When hexagonal PbGa12O19 [P6_3/mmc] is calculated with DFT-r2SCAN, the effective mass of holes in the a–b plane is 2.9 mₑ.
When orthorhombic RbTaMoO6 [Imma] is calculated with DFT-r2SCAN, the mh* (∥ b) is 1.3 mₑ, the hole eff. mass (c direction) is 2.5 mₑ and the m*h,a is 4.4 mₑ.
When rhombohedral NaIn2VF6 [R-3m] is calculated with r²SCAN+U, the effective mass of holes in the a–b plane is 6.4 mₑ.
When monoclinic Na3La2PuS6 [C2/m] is calculated with r²SCAN+rVV10, the m* of holes at 7° from the c-axis is 34 mₑ.